Calculated properties

Formula, Symmetry, Theory, Result
orthorhombic magnesium chromium aluminum oxide MgCrAlO4, Imma, DFT (PBEsol), volume of the unit cell 275.2 Å³; number of formula units Z 4; volume per atom 9.830 Å³
ZnTe, P63/mmc, HSE06 hybrid DFT, unit cell volume (4 atoms) 95.28 Å³
rhombohedral lithium iridium sulfide LiIrS2, R-3m, vdW-DF3-opt1, conventional cell volume (hexagonal axes) 190.0 Å³; number of formula units Z 3
trigonal NbWSSe3, P3m1, PBE+D3(BJ), cell volume 118.8 Å³; number of formula units Z 1